Calculated properties

r²SCAN+rVV10 gives Rb2BaSnTe4 (space group No. 121) a magnetic moment of 0.00 μB/formula unit.

r²SCAN+U gives Ca5V3O12 (space group No. 62) a magnetic moment of 1.0 μB/formula unit.